Computed values

We ran r²SCAN on GdCuO3 [Pnma, orthorhombic] (at 600 K) and found that its median phonon MFP for thermal transport is 20 nm, its median group velocity v_g of the heat carriers is 2.7 km s⁻¹ and its median relaxation time of heat-carrying phonons is 7.3 ps.

We ran r²SCAN on RhPSe [P2_13, cubic] (at 600 K) and found that its median phonon MFP for thermal transport is 68 nm, its median group velocity v_g of the heat carriers is 3.4 km s⁻¹ and its median relaxation time of heat-carrying phonons is 17 ps.

When chalcopyrite magnesium silicon arsenide (at 600 K) is calculated with r²SCAN, the median phonon MFP for thermal transport is 100 nm, the median group velocity v_g of the heat carriers is 2.8 km s⁻¹ and the median relaxation time of heat-carrying phonons is 32 ps.

When CdAl4As4S [R3m, rhombohedral] (at 300 K) is calculated with r²SCAN, the median phonon MFP for thermal transport is 92 nm, the median group velocity v_g of the heat carriers is 2.5 km s⁻¹ and the median relaxation time of heat-carrying phonons is 36 ps.

When Sr2(SeO4)F2 [C2/c, monoclinic] (at 600 K) is calculated with r²SCAN, the median phonon MFP for thermal transport is 3.0 nm, the median group velocity v_g of the heat carriers is 2.2 km s⁻¹ and the median relaxation time of heat-carrying phonons is 1.3 ps.

When Sr4AlTaO8 [Cmmm, orthorhombic] (at 600 K) is calculated with r²SCAN, the median phonon MFP for thermal transport is 15 nm, the median group velocity v_g of the heat carriers is 3.2 km s⁻¹ and the median relaxation time of heat-carrying phonons is 4.7 ps.

We ran r²SCAN on Nd2SiO5 [P21/c] (at 300 K) and found that its median phonon MFP for thermal transport is 31 nm, its median group velocity v_g of the heat carriers is 3.1 km s⁻¹ and its median relaxation time of heat-carrying phonons is 8.9 ps.

We ran r2SCAN+rVV10 on RbNdS2 [R-3m, rhombohedral] (at 300 K) and found that its median phonon MFP for thermal transport is 25 nm, its median group velocity v_g of the heat carriers is 2.1 km s⁻¹ and its median relaxation time of heat-carrying phonons is 12 ps.

When ZnNi4O5 [Immm, orthorhombic] (at 300 K) is calculated with r2SCAN+U, the median phonon MFP for thermal transport is 280 nm, the median group velocity v_g of the heat carriers is 3.6 km s⁻¹ and the median relaxation time of heat-carrying phonons is 47 ps.

When Ca3Ga2N4 [C2/c, monoclinic] (at 600 K) is calculated with r²SCAN, the median phonon MFP for thermal transport is 16 nm, the median group velocity v_g of the heat carriers is 4.0 km s⁻¹ and the median relaxation time of heat-carrying phonons is 3.3 ps.

We ran r²SCAN on Sr2ScGaS5 [Cmc2_1, orthorhombic] (at 600 K) and found that its median phonon MFP for thermal transport is 9.4 nm, its median group velocity v_g of the heat carriers is 2.5 km s⁻¹ and its median relaxation time of heat-carrying phonons is 4.1 ps.

We ran r²SCAN on davidlloydite (Zn3(AsO4)2·4H2O) (at 300 K) and found that its median phonon MFP for thermal transport is 29 nm, its median group velocity v_g of the heat carriers is 2.3 km s⁻¹ and its median relaxation time of heat-carrying phonons is 10 ps.

When CrSnO4 [C2/m, monoclinic] (at 300 K) is calculated with r2SCAN+U, the median phonon MFP for thermal transport is 53 nm, the median group velocity v_g of the heat carriers is 4.1 km s⁻¹ and the median relaxation time of heat-carrying phonons is 11 ps.

We ran r2SCAN+rVV10 on BaSrTeSe [R3m, rhombohedral] (at 300 K) and found that its median phonon MFP for thermal transport is 28 nm, its median group velocity v_g of the heat carriers is 1.7 km s⁻¹ and its median relaxation time of heat-carrying phonons is 14 ps.

We ran r2SCAN+U on LaNiB3O7 [Cmme, orthorhombic] (at 300 K) and found that its median phonon MFP for thermal transport is 43 nm, its median group velocity v_g of the heat carriers is 3.8 km s⁻¹ and its median relaxation time of heat-carrying phonons is 12 ps.

We ran r2SCAN+rVV10 on BaYTe2F [P4/mmm] (at 300 K) and found that its median phonon MFP for thermal transport is 8.6 nm, its median group velocity v_g of the heat carriers is 3.5 km s⁻¹ and its median relaxation time of heat-carrying phonons is 2.2 ps.

When CaPd(CO3)2 [R-3, rhombohedral] (at 300 K) is calculated with r²SCAN, the median phonon MFP for thermal transport is 31 nm, the median group velocity v_g of the heat carriers is 3.2 km s⁻¹ and the median relaxation time of heat-carrying phonons is 8.2 ps.

When SrAlB3O7 [Cmme, orthorhombic] (at 300 K) is calculated with r²SCAN, the median phonon MFP for thermal transport is 58 nm, the median group velocity v_g of the heat carriers is 4.7 km s⁻¹ and the median relaxation time of heat-carrying phonons is 11 ps.

We ran r²SCAN on dolomite CaMg(CO3)2 [R-3] (at 600 K) and found that its median phonon MFP for thermal transport is 7.6 nm, its median group velocity v_g of the heat carriers is 3.8 km s⁻¹ and its median relaxation time of heat-carrying phonons is 1.7 ps.

We ran r²SCAN on BaBiMgF7 [P21/c] (at 300 K) and found that its median phonon MFP for thermal transport is 5.0 nm, its median group velocity v_g of the heat carriers is 1.7 km s⁻¹ and its median relaxation time of heat-carrying phonons is 3.0 ps.

When strontium lanthanum aluminate [I4mm, tetragonal] (at 600 K) is calculated with r²SCAN, the median phonon MFP for thermal transport is 18 nm, the median group velocity v_g of the heat carriers is 3.6 km s⁻¹ and the median relaxation time of heat-carrying phonons is 4.6 ps.

We ran r²SCAN on LSO [P2_1/c, monoclinic] (at 600 K) and found that its median phonon MFP for thermal transport is 20 nm, its median group velocity v_g of the heat carriers is 2.7 km s⁻¹ and its median relaxation time of heat-carrying phonons is 6.6 ps.

When Ba2Hf3S8 [C2/m, monoclinic] (at 600 K) is calculated with r2SCAN+rVV10, the median phonon MFP for thermal transport is 26 nm, the median group velocity v_g of the heat carriers is 2.1 km s⁻¹ and the median relaxation time of heat-carrying phonons is 11 ps.

When Sr2MnHfS5 [Cmc2_1, orthorhombic] (at 300 K) is calculated with r²SCAN, the median phonon MFP for thermal transport is 16 nm, the median group velocity v_g of the heat carriers is 1.9 km s⁻¹ and the median relaxation time of heat-carrying phonons is 8.5 ps.

We ran r2SCAN+U on La4Co3MnO12 [P-1] (at 300 K) and found that its median phonon MFP for thermal transport is 23 nm, its median group velocity v_g of the heat carriers is 2.8 km s⁻¹ and its median relaxation time of heat-carrying phonons is 8.1 ps.

We ran r2SCAN+rVV10 on K2ThSeS2 [C2/m, monoclinic] (at 300 K) and found that its median phonon MFP for thermal transport is 21 nm, its median group velocity v_g of the heat carriers is 1.9 km s⁻¹ and its median relaxation time of heat-carrying phonons is 10 ps.

We ran r²SCAN on ZnMnAlS4 [Imma, orthorhombic] (at 300 K) and found that its median phonon MFP for thermal transport is 65 nm, its median group velocity v_g of the heat carriers is 3.5 km s⁻¹ and its median relaxation time of heat-carrying phonons is 19 ps.

We ran r²SCAN on Cu3Mg2SbO6 [R-3c, rhombohedral] (at 600 K) and found that its median phonon MFP for thermal transport is 24 nm, its median group velocity v_g of the heat carriers is 2.9 km s⁻¹ and its median relaxation time of heat-carrying phonons is 6.0 ps.

When scandium(III) sulfide [R-3, rhombohedral] (at 300 K) is calculated with r²SCAN, the median phonon MFP for thermal transport is 44 nm, the median group velocity v_g of the heat carriers is 3.4 km s⁻¹ and the median relaxation time of heat-carrying phonons is 11 ps.

When δ-chromium (at 600 K) is calculated with r²SCAN, the median phonon MFP for thermal transport is 39 nm, the median group velocity v_g of the heat carriers is 3.3 km s⁻¹ and the median relaxation time of heat-carrying phonons is 12 ps.

We ran r²SCAN on lithium indium tungstate [C2/c, monoclinic] (at 600 K) and found that its median phonon MFP for thermal transport is 9.2 nm, its median group velocity v_g of the heat carriers is 2.4 km s⁻¹ and its median relaxation time of heat-carrying phonons is 3.6 ps.

When gallium(II) sulfide [C2/m, monoclinic] (at 300 K) is calculated with r2SCAN+rVV10, the median phonon MFP for thermal transport is 60 nm, the median group velocity v_g of the heat carriers is 2.1 km s⁻¹ and the median relaxation time of heat-carrying phonons is 26 ps.